Computed values

Task: estimate the DFT (r2SCAN) result for the (001) face of CoSi$_{2}$ (cobalt disilicide) [Cmce] (terminated by 2 Si, with Si beneath).
Answer: work function 4.77 eV
When CoSi2 (Fm-3m) is measured, the work function is 4.4 eV (approximate mid-value of reported values).

Q: What does DFT (r2SCAN) give for Mg$_{8}$Pt$_{2}$Au [Immm]?
A: The plasma energy ħω_p is 5.66 eV, the √⟨v_F²⟩ is 8.46 ×10⁵ m/s, the bulk resistivity × electron mean free path is 13.4 ×10⁻¹⁶ Ω m², the minimum plasma frequency is 4.76 eV, the max. plasma freq. is 6.31 eV and the product of resistivity and electron mean free path along the most favourable axis is 11.4 ×10⁻¹⁶ Ω m².

Task: estimate the r²SCAN+rVV10 with HSE06 band edges result for Sr$_{3}$BiN(110) deposited on SiC(110) [F$\bar{4}$3m].
Answer: barrier height for holes going from Sr$_{3}$BiN to SiC 1.06 eV and barrier height for electrons going from SiC to Sr$_{3}$BiN -0.437 eV

Task: estimate the hybrid DFT (HSE06) result for a neutral Ge monovacancy (V$_\text{Ge}$) (site 4 of 4) in Ge$_{3}$Si$_{4}$ [I$\bar{4}$m2] (supercell of 28 atoms).
Answer: calculated E$_{gap}$ (HOMO-LUMO) 0.000 eV

Q: What does r²SCAN+U give for Rb$_{2}$MgVF$_{6}$ [Fm$\bar{3}$m]?
A: The ΔE$_{hull}$ is 0.0 meV/atom and the ρ$_{calc}$ is 4.28 g/cc.

Q: What does MACE-MPA-0 (machine-learned potential) give for In$_{6}$Ga$_{2}$N [Fm$\bar{3}$m]?
A: The lowest ω$_{opt}$(Γ) (< 0 if imaginary) is -29.72 cm-1.

Q: What does DFT (r2SCAN) give for the HoRuSi(001) surface [Pnma] (Ho-terminated, with Si beneath)?
A: The work function is 2.79 eV.

Q: What does DFT (r2SCAN) give for Mg2AgGe2 [P4/mbm]?
A: The Ag 4d projected DOS at the Fermi level (states/eV per Ag atom) is 0.074, the Ge 4s projected DOS at the Fermi level (states/eV per Ge atom) is 0.037 and the Ge 4p projected DOS at the Fermi level (states/eV per Ge atom) is 0.35.

Q: What does DD-r²SCANH give for Li$_{2}$CdSiSe$_{2}$STe [Cm] (biaxially strained by +0.8% in the (001) plane)?
A: The calculated smallest direct gap is 3.250 eV.

Q: What does DFT (r2SCAN) give for Cd$_{2}$ZnTeO$_{6}$ [R3]?
A: The EFG V$_{zz}$ (Zn) is 0.90 ×10²¹ V/m², the EFG asymmetry parameter η at the Zn site is 0.00, the magnitude of C$_{Q}$(Zn) is 2.67 MHz, the highest Zn NQR frequency is 0.800 MHz, the EFG V$_{zz}$ (Te) is 0.32 ×10²¹ V/m² and the EFG asymmetry parameter η at the Te site is 0.00.

Task: estimate the DFT (r2SCAN) result for Y3NiIn5 [P-62m].
Answer: elastic stiffness constant C$_{11}$ 128 GPa, elastic stiffness constant C$_{12}$ 47.0 GPa, elastic stiffness constant C$_{13}$ 50.4 GPa, elastic stiffness constant C$_{33}$ 118 GPa and elastic stiffness constant C$_{44}$ 65.4 GPa

Task: estimate the DFT (r2SCAN) result for SrW5Si3 [Pmma].
Answer: decomposition energy (negative if stable) 59 meV/atom

Task: estimate the r²SCAN+rVV10 shifted to the HSE06 gap result for K6Po2O [P-3m1].
Answer: static index of refraction (electronic only) 2.04, ε$_{∞}$ 4.17, optical constant n at 589 nm 2.29, birefringence Δn at long wavelengths 0.021, double refraction for 589 nm light 0.043 and direct absorption onset at α = 1 μm⁻¹ 2.15 eV

Task: estimate the DFT (r2SCAN) result for Ca$_{2}$MnPt$_{7}$P$_{3}$ [I$\bar{4}$m2].
Answer: V/N 16.8 Å³ per atom

Task: estimate the DFT (r2SCAN) result for ScMgHfZr$_{3}$ [P2$_{1}$/m].
Answer: mean Bader effective charge Q$_{B}$ of Sc 0.93 e, mean Bader effective charge Q$_{B}$ of Mg 1.09 e, mean Bader effective charge Q$_{B}$ of Hf -1.36 e and mean Bader effective charge Q$_{B}$ of Zr -0.22 e

Q: What does HSE06@PBE give for a 2D sheet of BiOBr (bismuth oxybromide) (lattice parameters set to BiOCl values)?
A: The VBM depth below vacuum is 7.84 eV.